Computed values

We ran r2SCAN meta-GGA on YLuF6 (space group P-3, no. 147) and found that its unit cell volume is 207.4 Å³ and its number of atoms in the cell is 16. When MoTi2N4 (space group Amm2, no. 38) is calculated with r2SCAN meta-GGA, the volume of the conventional unit cell is 1275 Å³, the number of formula units Z is 18 and the volume per atom is 10.12 Å³. When Ge2SnTiO6 (space group P4/mmm, no. 123) is calculated with DFT (PBEsol), the unit-cell volume is 121.2 Å³, the number of atoms in the cell is 10 and the volume per atom is 12.12 Å³. When Ta2N3Cl (space group C2/m, no. 12) is calculated with r2SCAN meta-GGA, the cell volume V (Z = 4) is 382.1 Å³. We ran DFT (PBEsol) on Cu2AgRbH4 (space group F-43m, no. 216) and found that its cell volume V is 406.1 Å³, its number of formula units Z is 4 and its volume per atom is 12.69 Å³. When Mn3Pd6Bi (space group C2/m) is calculated with r2SCAN meta-GGA, the volume of the unit cell (40 atoms) is 635.6 Å³. When TeSe2 (space group R-3m, no. 166) is calculated with rVV10, the conventional cell volume (hexagonal axes, Z = 3) is 261.0 Å³ and the volume per atom is 28.99 Å³. When Mg2TaO3 (space group P-3m1) is calculated with rSCAN, the unit cell volume (Z = 1) is 57.90 Å³ and the volume per atom is 9.649 Å³. We ran r2SCAN meta-GGA on SnNa8O6 (space group P63cm, no. 185) and found that its volume of the unit cell is 450.3 Å³ and its number of atoms in the cell is 30. When NbTiGe4 (space group F222, no. 22) is calculated with DFT (PBE), the volume of the conventional unit cell is 391.6 Å³ and the number of formula units Z is 4. We ran DFT (PBEsol) on Sn4RhSm4 (space group C2/m, no. 12) and found that its cell volume V is 931.7 Å³, its number of formula units Z is 4 and its volume per atom is 25.88 Å³. We ran r2SCAN meta-GGA on GaNaSTe (space group Cc, no. 9) and found that its unit cell volume is 442.9 Å³ and its number of formula units Z is 4. We ran SOGGA on MgRh6Si4 (space group P-6m2) and found that its unit cell volume is 151.8 Å³ and its number of formula units Z is 1. When ScInAlN3 (space group I4mm) is calculated with DFT (PBE), the unit cell volume (Z = 2) is 134.6 Å³. We ran r2SCAN meta-GGA on Nd4La2Pb3O6 (space group I4/mmm, no. 139) and found that its cell volume V (Z = 2) is 702.0 Å³. We ran optB88-vdW on NaF5 (space group I41/amd, no. 141) and found that its cell volume is 316.9 Å³ and its number of atoms in the cell is 24.